First-principles data

Crystal  Method  Specific interfacial energy [J/m²]
Ga2AsSb (001)/Zr5Si3 interface  r2SCAN  0.11
diamond (001)/niobium monoboride interface  r2SCAN  4.38
O-terminated diamond (110)/ruthenium interface  r2SCAN  3.17
InGaAs2 (001)/Hf2Ga interface  r2SCAN  0.13
VSi2 on c-BN(110)  r2SCAN  3.83
AlGaAs2 (001)/trichromium silicide interface  r2SCAN  2.26
AlGaAs2 (110)/aluminum interface  r2SCAN  0.97
CoGa3 on AlSb(110)  r2SCAN  0.79
α-Ga2O3 (0001)/TaNi2Ga interface  r2SCAN  0.64
gallium nitride (10-10)/Pd3Pb interface  r2SCAN  1.81
zinc oxide (0001)/magnesium interface  r2SCAN  -7.80
AlGaN2 (10-10)/La2Ni3 interface  r2SCAN  0.32
zinc oxide (0001)/lanthanum monoselenide interface  r2SCAN  -2.04
germanium (110)/ditungsten boride interface  r2SCAN  2.05
indium arsenide (110)/titanium digermanide interface  r2SCAN  1.04
silicon (111)/iridium monosilicide interface, with segregated Ti  r2SCAN  0.19